Calculated properties

MACE-MPA-0 (machine-learned potential) run on Sc₃Co₂Si₄ (No. 12) (remark: without LO-TO splitting) finished: top optical phonon = 414 cm-1
DFT-r2SCAN run on Li₅Cd₄SnSb₃ (No. 111) finished: bulk modulus = 41 GPa
r2SCAN+rVV10 run on GaCl₂F (No. 2) finished: calculated least direct gap = 3.11 eV
DFT-r2SCAN run on Sc₄NbRh₅ (No. 123) finished: absorption of a small sphere in water (400 to 700 nm) = 19 μm²/μm³, absorption of a small sphere in water (700 to 1350 nm) = 5.5 μm²/μm³
DFT-r2SCAN run on Zr3Ni4Bi2Sb2 (Fmm2), neutral Zr vacancy (site 1 of 2), 33-atom cell finished: mean outward shift of the defect site's first shell of neighbours = 0.025 Å, largest shift of a host atom = 0.103 Å
DFT-HSE06 run on Tl2TiO3 (Pnma) finished: calculated band gap = 2.6 eV
DFT-HSE06 run on CsNd₂CuSe₄ (No. 12) finished: density = 5.60 g/cm³, energy above competing phases = 45 meV/atom
rVV10 run on TaTe₂H (No. 160) finished: lowest optical phonon at the zone centre (negative if imaginary) = 103.8 cm⁻¹
DFT-r2SCAN run on FrCuF₃ (No. 140) finished: mean Bader basin volume (Fr) = 34.0 Å³, mean Bader basin volume (Cu) = 11.0 Å³, mean Bader basin volume (F) = 14.2 Å³
r2SCAN+rVV10 run on NaLuCl₄ (No. 60) finished: vibrational free energy (50 K) = 27 meV/atom, vibrational free energy (100 K) = 22 meV/atom, vibrational free energy (200 K) = -1 meV/atom, vibrational free energy (298 K) = -35 meV/atom, vibrational free energy (600 K) = -182 meV/atom, vibrational free energy (1000 K) = -436 meV/atom
DFT-r2SCAN run on Ta₂Nb₃Mo₄ (No. 164) finished: bulk modulus = 224 GPa
r2SCAN with HSE06 band edges run on Y₃CuO₆ (No. 2), O interstitial, in equilibrium with the phases into which the crystal would decompose (remark: further charges may be stable) finished: formation energy with Fermi level at valence band top (charge 0) = 0.95 eV, formation energy with Fermi level at valence band top (charge -1) = 2.72 eV, formation energy with Fermi level at valence band top (charge -2) = 4.72 eV
HSE06 + SOC run on BaCaMgTe3 (Cmcm), holes finished: highest power factor over relaxation time (300 K) = 5.5 ×10¹⁰ W/(m K² s), highest power factor over relaxation time (600 K) = 16 ×10¹⁰ W/(m K² s), highest power factor over relaxation time (900 K) = 26 ×10¹⁰ W/(m K² s)
r2SCAN+rVV10 run on ScGaAl₂N₄ (No. 111) finished: volume = 12 Å³/atom
SevenNet-0 (machine-learned potential) run on ScPb₂TaO₆ (No. 127) finished: volume = 14 Å³/atom
r2SCAN with HSE06 band edges run on delafossite YCuO2 (R-3m), Dy on Y's site finished: zero phonon line (hole capture at charge -2) = 3.11 eV, relaxation energy (hole capture at charge -2) = 0.77 eV, mean phonon energy (hole capture at charge -2) = 51 meV, lower bound on the Huang Rhys factor (hole capture at charge -2) = 15.0, classical barrier to nonradiative capture (hole capture at charge -2) = 1.77 eV, emission peak if radiative (hole capture at charge -2) = 2.33 eV
DFT-HSE06 run on AgRuO₃ (No. 47) finished: sizes of the largest moments within atomic spheres (Ru) = 1.35 μB, sizes of the largest moments within atomic spheres (O) = 0.18 μB, sizes of the largest moments within atomic spheres (Ag) = 0.18 μB
r2SCAN+DMFT at 600 K, paramagnetic run on layered LiTiO₂, double counting: following, kelvin: 600 finished: paramagnet's gap by DMFT = 0.0 eV, paramagnet's largest lasting local moment along one axis by DMFT = 0.32 μB, largest instantaneous local moment along one axis by DMFT = 1.34 μB
r2SCAN+U run on Bi2AlCrO6 (R3) finished: quadrupole coupling size (Cr) = 1.60 MHz, highest NQR line (Cr) = 0.801 MHz
r2SCAN + SOC run on RuSbP (No. 31), holes (remark: The undoped crystal's own electrons and holes change the coefficient by 10 μV/K or more up to 10¹⁸ per cm³ at 300 K, up to 10²⁰ at 600 K and up to 10²⁰ at 900 K, and the second set's often at heavier doping and lower temperature too. Those values hang on the gap, and on giving electrons and holes the same relaxation time. r2SCAN usually makes a gap too narrow. HSE06 gives these bands a gap of 0.61 eV) finished: highest power factor over relaxation time (300 K) = 11 ×10¹⁰ W/(m K² s), highest power factor over relaxation time (600 K) = 43 ×10¹⁰ W/(m K² s), highest power factor over relaxation time (900 K) = 76 ×10¹⁰ W/(m K² s)
DFT-HSE06 run on beta-Ga₂O₃ (No. 12), Ca on the Ga site neighboring In on the Ga site finished: binding energy (positive if they attract) (Ca_Ga(+1) + In_Ga(0) → Ca_Ga–In_Ga(+1)) = 0.05 eV, binding energy (positive if they attract) (Ca_Ga(0) + In_Ga(0) → Ca_Ga–In_Ga(0)) = 0.03 eV, binding energy (positive if they attract) (Ca_Ga(-1) + In_Ga(0) → Ca_Ga–In_Ga(-1)) = 0.02 eV
r2SCAN+U run on Ba₂CrAmO₆ (No. 225) finished: net moment = 0.1 μB/atom
DFT-r2SCAN run on BaPd₂Ga₂ (No. 15) finished: electrons per atom (filled shells, Ba 5p) = 6.0, band centre from the Fermi level (filled shells, Ba 5p) = -13.78 eV, electrons per atom (filled shells, Pd 4d) = 9.4, band centre from the Fermi level (filled shells, Pd 4d) = -3.33 eV, electrons per atom (filled shells, Ga 4s) = 1.3, band centre from the Fermi level (filled shells, Ga 4s) = -6.45 eV
DFT-HSE06 run on delta-Y2S3 (P21/m) finished: calculated least direct gap = 2.38 eV, calculated band gap with spin-orbit coupling = 2.38 eV; vs experimental value: band gap = 2.58 eV (monoclinic)
DD-r2SCANH with spin-orbit coupling run on Ba2HgS5 (Pnma), on the r2SCAN+rVV10 structure finished: calculated band gap = 3.2 eV
r2SCAN+rVV10 run on Tl₂PbPo₂ (No. 166) finished: volume = 36 Å³/atom
DFT-r2SCAN run on PdAu3 (I4/mmm) finished: mean Bader charge (Pd) = 0.09 e, mean Bader charge (Au) = -0.03 e
DFT-PBEsol run on Ga₂SbBi (No. 122) finished: lowest optical phonon at the zone centre (negative if imaginary) = 35.91 cm⁻¹
AMSET without the carriers' screening of phonons (r2SCAN's bands fitted to HSE06's, with spin-orbit coupling) run on beta′-MoO₃ (No. 14), temperature: 900, bands: hse06, carriers: electrons, doping: 19 finished: mobility of electrons at 900 K by AMSET = 4 cm²/(V s), mobility of electrons at 900 K by AMSET along the second-best axis = 5 cm²/(V s), share of polar phonons in the pure crystal's scattering of electrons at 900 K = 92 %, rate at which polar phonons scatter electrons in the pure crystal at 900 K = 486.1 per ps, mobility with 10¹⁹ electrons per cm³ at 900 K by AMSET = 4 cm²/(V s), conductivity with 10¹⁹ electrons per cm³ at 900 K by AMSET = 7 S/cm
DFT-r2SCAN run on HfAuZn₂ (No. 63) finished: permittivity at 633 nm (ε1) = 0.92, permittivity at 633 nm (ε2) = 20
DFT-r2SCAN run on Ba3Sr3AuZn2 (Imm2) finished: energy above hull = 84 meV/atom, cohesive energy = 2.20 eV/atom, density = 4.67 g/cm³, formation energy with spin-orbit coupling = -0.216 eV/atom
DFT-r2SCAN run on Cu2PdTe2Se (C2/m) finished: interband ε2 (0.5 eV) = 42, interband ε2 (0.75 eV) = 29, interband ε2 (1 eV) = 28, interband ε2 (1.25 eV) = 26, interband ε2 (1.5 eV) = 28, interband ε2 (2 eV) = 14